formula	symmetry	method	remark	result
glassy Te0.4Se0.35Si0.25	-	r²SCAN+rVV10	a learned potential made the glass	vibrational entropy at 300 K 4.86 k_B per atom; zero-point vibrational energy 31.9 meV/atom
rhombohedral Sc4RhZn2Ga	R-3m, no. 166	r2SCAN	-	E_above_hull 5 meV/atom; cohesive energy E_c 4.06 eV/atom; density of states at the Fermi energy 0.55 per eV per atom; bare electronic specific heat coefficient γ 10.32 mJ/(mol K²); mass per unit volume 5.58 g/cm³
NiCuBi	P4/nmm	r2SCAN	-	E_above_hull 100 meV/atom; cohesive energy E_c 3.51 eV/atom; density of states at the Fermi energy 0.59 per eV per atom; bare electronic specific heat coefficient γ 4.17 mJ/(mol K²); mass per unit volume 10.98 g/cm³; formation energy with SOC 0.145 eV/atom
cubic Sc2Ir6C	Fm-3m, no. 225	r2SCAN	-	E_above_hull 0.0 meV/atom; cohesive energy E_c 7.15 eV/atom; density of states at the Fermi energy 0.32 per eV per atom; bare electronic specific heat coefficient γ 6.75 mJ/(mol K²); mass per unit volume 16.39 g/cm³; formation energy with SOC -0.630 eV/atom
MoSi2-type Ti2Zn	I4/mmm, no. 139	r²SCAN, harmonic, at constant volume	-	isochoric heat capacity at 298 K from r2SCAN harmonic lattice dynamics 69.3 J/(mol K)
tetragonal MgTi2O4	I4_1/a, no. 88	r²SCAN+U	-	constant-volume heat capacity at 50 K 8.4 J/(mol K); constant-volume heat capacity at 100 K 37.8 J/(mol K); constant-volume heat capacity at 200 K 98.0 J/(mol K); constant-volume heat capacity at 298 K 130.2 J/(mol K); constant-volume heat capacity at 600 K 161.7 J/(mol K); constant-volume heat capacity at 1000 K 169.4 J/(mol K)
Sr2CoFeO6	Cmmm	r²SCAN+U	-	E_above_hull 39 meV/atom; density of states at the Fermi energy 0.15 per eV per atom; bare electronic specific heat coefficient γ 3.6 mJ/(mol K²); mass per unit volume 5.63 g/cm³
orthorhombic WRuIr2	Cmcm, no. 63	PBEsol+DMFT	-	Sommerfeld parameter γ 3.668 mJ/(mol K²)